[r2SCAN+rVV10] CuTaW2S6 in P6_3/mcm: unit-cell volume = 337.0 Å³, number of atoms in the cell = 20
[GFN1-xTB (tight binding)] CaGa4O7 in C2/c: volume of the unit cell (48 atoms) = 636.3 Å³
[r2SCAN meta-GGA] HfZrGa in P6_3/mmc: cell volume (Z = 2) = 117.2 Å³
[r2SCAN meta-GGA] Fe2Ga3Al5 in Pbcm: volume of the unit cell = 1193 Å³, number of formula units Z = 8, volume per atom = 14.91 Å³
[DFT (PBEsol)] lanthanum monogermanide in Pnma: unit-cell volume = 207.1 Å³, number of atoms in the cell = 8, volume per atom = 25.89 Å³
[HSE06 hybrid DFT] In3BP4 in Amm2: unit cell volume = 348.5 Å³, number of formula units Z = 2, volume per atom = 21.78 Å³
[r2SCAN-L] Sc6O6SeS2 in P-31m: unit cell volume = 206.7 Å³, number of atoms in the cell = 15
[r2SCAN meta-GGA] MgHgSe2 in C2/m: volume of the conventional unit cell = 202.5 Å³, number of formula units Z = 2
[DFT (PBEsol)] HfCuSi2 in P4/nmm: unit-cell volume = 118.4 Å³, number of atoms in the cell = 8
[r2SCAN meta-GGA] Ba2LaBiO6 in Fm-3m: conventional cell volume (Z = 4) = 691.4 Å³, volume per atom = 17.29 Å³
[r2SCANh] LaPSe3 in P2_1/m: volume of the unit cell (10 atoms) = 248.5 Å³, volume per atom = 24.85 Å³
[DFT (PBEsol)] LaAlSe2 in Pm: volume of the unit cell (Z = 1) = 95.28 Å³
[DFT (PBEsol)] Cu2ZnSnS4 in C2: unit-cell volume = 311.0 Å³, number of atoms in the cell = 16
[r2SCAN meta-GGA] Au8Pb3Ge in P-4m2: volume of the conventional unit cell = 253.9 Å³, number of formula units Z = 1, volume per atom = 21.16 Å³
[AM05] AgAl in R-3m: unit cell volume (hexagonal axes, Z = 3) = 98.09 Å³
[DFT (PBEsol)] BeZn5O6 in P31m: unit cell volume = 129.3 Å³, number of atoms in the cell = 12
[r2SCAN meta-GGA] MoSi31 in Cm: unit cell volume (Z = 2) = 1301 Å³
[DFT (PBEsol)] InGaAlAs3 in P3m1: unit cell volume = 295.0 Å³, number of atoms in the cell = 12
[DFT (PBEsol)] MnFePtPd in Pmmm (remark: not the ground state): cell volume = 54.81 Å³, number of atoms in the cell = 4, volume per atom = 13.70 Å³
[DFT (PBEsol)] CuPd in P3m1: cell volume V (4 atoms) = 52.47 Å³
[DFT (PBE)] Y3As2 in P4/mbm: cell volume V = 242.0 Å³, number of formula units Z = 2
[DFT (PBEsol)] AgLaO2 in P6_3/mmc: cell volume V = 123.8 Å³, number of atoms in the cell = 8, volume per atom = 15.47 Å³
[r2SCAN+rVV10] CaLaFe4B4 in P4/mmm: unit cell volume = 132.3 Å³, number of atoms in the cell = 10
[DFT (PBE)] Cu2MgTe2 in P-3m1: conventional cell volume = 111.4 Å³, number of formula units Z = 1
[DFT (PBE)] CrFe2Al3 in R32: unit-cell volume (hexagonal axes) = 463.7 Å³, number of atoms in the cell = 36
[MACE-MPA-0 (machine-learned potential)] Na2MnGeS4 in I-42m: volume of the conventional unit cell = 341.2 Å³, number of formula units Z = 2
[r2SCAN meta-GGA] FeCoPt in Imm2: unit cell volume (Z = 2) = 77.88 Å³
[HSE06 hybrid DFT] PdAgZn in I4mm (remark: doubtful: it relaxed to a cell whose proportions differ from the given one's by over 8%): unit cell volume (6 atoms) = 93.01 Å³, volume per atom = 15.50 Å³
[PET-OMat-S+D3(BJ) (machine-learned potential)] HfSi2O6 in C222: unit cell volume = 306.1 Å³, number of atoms in the cell = 18
[PET-OMAD-S (machine-learned potential)] TaTiC2 in P4/mmm: cell volume V (Z = 1) = 41.75 Å³
[r2SCAN meta-GGA] MgCo6Si6 in P6/mmm: volume of the unit cell = 151.0 Å³, number of atoms in the cell = 13
[MACE-MPA-0 (machine-learned potential)] PdAuAgIn in F-43m: cell volume (Z = 4) = 289.0 Å³